Task: estimate the r²SCAN and r²SCAN+rVV10 result for the barium strontium bismuth sulfide Ba2Sr2Bi2S (space group I4/mmm).
Answer: εs 34

Q: What does GGA-PBEsol give for AuAlS2 (space group R-3m)?
A: The εs is 11.

Q: What does GGA-PBEsol give for the calcium lead fluoride Ca3PbF8 (space group Pm-3m) (+1.6% biaxial strain in the (001) plane)?
A: The εs is 12.

Task: estimate the r²SCAN result for CsNbSBr4 (space group C2).
Answer: εs 6